Simulation summary

## Li2MgS2 (P42/nmc)
DFT (r2SCAN) results
mass density: 1.85 g/cm3
energy of cohesion: 3.67 eV atom⁻¹